According to r2SCAN+rVV10, P42/mnm CrO2(110) on Immm V3B4(001) has a shortest distance across of 1.51 Å and a contact potential of 1.95 eV.